First-principles data

We ran DFT (r2SCAN) on MgPd4 (space group I4/m) and found that its absorption of a small sphere in water (400 to 700 nm) is 18 μm²/μm³ and its absorption of a small sphere in water (700 to 1350 nm) is 3.9 μm²/μm³.
When Sc8C3NSe3 (space group R-3m) is calculated with DFT (r2SCAN), the absorption of a small sphere in water (400 to 700 nm) is 12 μm²/μm³ and the absorption of a small sphere in water (700 to 1350 nm) is 6.5 μm²/μm³.
When HfNiCuZn (space group F-43m) is calculated with DFT (r2SCAN), the absorption of a small sphere in water (400 to 700 nm) is 20 μm²/μm³ and the absorption of a small sphere in water (700 to 1350 nm) is 6.9 μm²/μm³.
When Ni5PdAl6 (space group Cmmm) is calculated with DFT (r2SCAN), the absorption of a small sphere in water (400 to 700 nm) is 20 μm²/μm³ and the absorption of a small sphere in water (700 to 1350 nm) is 9.3 μm²/μm³.
When Mg2InN (space group P6_3/mmc) is calculated with DFT (r2SCAN), the absorption of a small sphere in water (400 to 700 nm) is 22 μm²/μm³ and the absorption of a small sphere in water (700 to 1350 nm) is 2.3 μm²/μm³.
We ran DFT (r2SCAN) on La2Pt4GaAl (space group P-3m1) and found that its absorption of a small sphere in water (400 to 700 nm) is 19 μm²/μm³ and its absorption of a small sphere in water (700 to 1350 nm) is 6.6 μm²/μm³.
When MnCoRhZn (space group F-43m) is calculated with DFT (r2SCAN), the absorption of a small sphere in water (400 to 700 nm) is 12 μm²/μm³ and the absorption of a small sphere in water (700 to 1350 nm) is 4.3 μm²/μm³.
We ran DFT (r2SCAN) on Nb8Ga (space group Fmmm) and found that its absorption of a small sphere in water (400 to 700 nm) is 14 μm²/μm³ and its absorption of a small sphere in water (700 to 1350 nm) is 2.8 μm²/μm³.
We ran r²SCAN+rVV10 on La2Os2Cl (space group P6_3/mmc) and found that its absorption of a small sphere in water (400 to 700 nm) is 13 μm²/μm³ and its absorption of a small sphere in water (700 to 1350 nm) is 6.8 μm²/μm³.
We ran DFT (r2SCAN) on TaVW4 (space group P4/mmm) and found that its absorption of a small sphere in water (400 to 700 nm) is 11 μm²/μm³ and its absorption of a small sphere in water (700 to 1350 nm) is 4.3 μm²/μm³.
We ran DFT (r2SCAN) on MgIrCuIn (space group F-43m) and found that its absorption of a small sphere in water (400 to 700 nm) is 24 μm²/μm³ and its absorption of a small sphere in water (700 to 1350 nm) is 4.2 μm²/μm³.
When Ca2IrPt3Si4 (space group P-4m2) is calculated with DFT (r2SCAN), the absorption of a small sphere in water (400 to 700 nm) is 24 μm²/μm³ and the absorption of a small sphere in water (700 to 1350 nm) is 5.3 μm²/μm³.
When Ca2Pd2Sn (space group Fdd2) is calculated with DFT (r2SCAN), the absorption of a small sphere in water (400 to 700 nm) is 26 μm²/μm³ and the absorption of a small sphere in water (700 to 1350 nm) is 4.7 μm²/μm³.
When NiCuZnGa (space group P4mm) is calculated with DFT (r2SCAN), the absorption of a small sphere in water (400 to 700 nm) is 23 μm²/μm³ and the absorption of a small sphere in water (700 to 1350 nm) is 4.2 μm²/μm³.
We ran DFT (r2SCAN) on Sr3Zn2Al4 (space group C2/m) and found that its absorption of a small sphere in water (400 to 700 nm) is 19 μm²/μm³ and its absorption of a small sphere in water (700 to 1350 nm) is 5.8 μm²/μm³.
We ran DFT (r2SCAN) on La3Zr7Ir4 (space group C2/m) and found that its absorption of a small sphere in water (400 to 700 nm) is 15 μm²/μm³ and its absorption of a small sphere in water (700 to 1350 nm) is 4.9 μm²/μm³.
We ran DFT (r2SCAN) on La2NiCu3Sn4 (space group P-4m2) and found that its absorption of a small sphere in water (400 to 700 nm) is 18 μm²/μm³ and its absorption of a small sphere in water (700 to 1350 nm) is 6.7 μm²/μm³.
We ran DFT (r2SCAN) on Cu2Sn (space group P4/nmm) and found that its absorption of a small sphere in water (400 to 700 nm) is 16 μm²/μm³ and its absorption of a small sphere in water (700 to 1350 nm) is 2.4 μm²/μm³.
We ran DFT (r2SCAN) on Sc2TiNi3 (space group Immm) and found that its absorption of a small sphere in water (400 to 700 nm) is 14 μm²/μm³ and its absorption of a small sphere in water (700 to 1350 nm) is 5.1 μm²/μm³.
When La2Rh4Sn3Sb (space group P-4m2) is calculated with DFT (r2SCAN), the absorption of a small sphere in water (400 to 700 nm) is 21 μm²/μm³ and the absorption of a small sphere in water (700 to 1350 nm) is 7.1 μm²/μm³.
We ran DFT (r2SCAN) on TaNi2B2 (space group Cmc2_1) and found that its absorption of a small sphere in water (400 to 700 nm) is 14 μm²/μm³ and its absorption of a small sphere in water (700 to 1350 nm) is 4.4 μm²/μm³.
When Ti3Mo2Pt (space group P4/mmm) is calculated with DFT (r2SCAN), the absorption of a small sphere in water (400 to 700 nm) is 13 μm²/μm³ and the absorption of a small sphere in water (700 to 1350 nm) is 3.6 μm²/μm³.
We ran DFT (r2SCAN) on ordered Zr0.5Ti0.5N (space group I4_1/amd) and found that its absorption of a small sphere in water (400 to 700 nm) is 50 μm²/μm³ and its absorption of a small sphere in water (700 to 1350 nm) is 1.3 μm²/μm³.
We ran DFT (r2SCAN) on Ti3Co2Al (space group P4/mmm) and found that its absorption of a small sphere in water (400 to 700 nm) is 10 μm²/μm³ and its absorption of a small sphere in water (700 to 1350 nm) is 4.7 μm²/μm³.